Simulation summary

CuCo5Te8 (F-43m, #216) by r²SCAN + spin-orbit coupling -> spin magnetization 0.07 T
Mn5Si3 (I4/mcm) by r²SCAN + spin-orbit coupling -> spin magnetization 1.61 T
V4Rh5Pt4 (I4/m, #87) by r²SCAN + spin-orbit coupling -> spin magnetization 0.16 T
GaCrTiO6 (P4_2nm, #102) by r²SCAN + spin-orbit coupling -> spin magnetization 0.13 T
HfCrAl5 (P4/mmm, #123) by r²SCAN + spin-orbit coupling -> spin magnetization 0.26 T
FeNiRh6 (P4/mmm) by r²SCAN + spin-orbit coupling -> spin magnetization 0.76 T
Pd12Pt3Ag (P4/mmm, #123) by r²SCAN + spin-orbit coupling -> spin magnetization 0.24 T
MnVCl6 (P1, #1) by r²SCAN + spin-orbit coupling -> spin magnetization 0.38 T
Hf3Fe8In (R3m, #160) by r²SCAN + spin-orbit coupling -> spin magnetization 1.05 T
V3Mn3Si2 (R32, #155) by r²SCAN + spin-orbit coupling -> spin magnetization 0.31 T
CdCrF6 (R-3, #148) by r²SCAN + spin-orbit coupling -> spin magnetization 0.22 T
ScVO3 (R-3, #148) by r²SCAN + spin-orbit coupling -> spin magnetization 0.43 T
CoInTaS3 (P21/m) by r²SCAN + spin-orbit coupling -> spin magnetization 0.12 T
C18H14MnN8O4 (P-1) by r²SCAN + spin-orbit coupling -> spin magnetization 0.11 T
HfV2Se6 (C2/m, #12) by r²SCAN + spin-orbit coupling -> spin magnetization 0.13 T
NbFeNiAl (F-43m, #216) by r²SCAN + spin-orbit coupling -> spin magnetization 0.44 T
Fe6B2P (Immm, #71) by r²SCAN + spin-orbit coupling -> spin magnetization 1.77 T
Y2Co3P4 (P-4m2, #115) by r²SCAN + spin-orbit coupling -> spin magnetization 0.06 T
FeCo2Pt3 (Cmmm, #65) by r²SCAN + spin-orbit coupling -> spin magnetization 1.23 T
Fe2Pd (Fd-3m, #227) by r²SCAN + spin-orbit coupling -> spin magnetization 1.76 T
HfCo4Ge2 (P4_2/mnm, #136) by r²SCAN + spin-orbit coupling -> spin magnetization 0.79 T
LaMnOSe2 (C2/m, #12) by r²SCAN + spin-orbit coupling -> spin magnetization 0.48 T
NiRh3 (I4/mmm) by r²SCAN + spin-orbit coupling -> spin magnetization 0.39 T